Simulation summary

When ZnS (cubic, F-43m) is measured, the thermal conductivity is 27 W/(m K) (single crystal, undoped). When unstrained ZnS (F-43m) is measured, the thermal conductivity is 27.2 W/(m K) (298 K, multispectral-grade CVD). When unstrained ZnS (wurtzite, P63mc) is measured, the thermal conductivity is 27 W/(m K) (in the basal plane). wurtzite ZnS [P6$_{3}$mc] (+1.5% biaxial strain parallel to (0001)) was studied in PBEsol, where its lowest optical phonon at the zone centre (negative if imaginary) equals 69.41 cm⁻¹, its mean lattice thermal conductivity at 300 K equals 36.86 W/(m K), its lattice thermal conductivity across the c axis at 300 K equals 37.15 W/(m K), its lattice thermal conductivity along the c axis at 300 K equals 36.28 W/(m K) and its mean lattice thermal conductivity at 300 K with a single isotope of each element equals 41.06 W/(m K).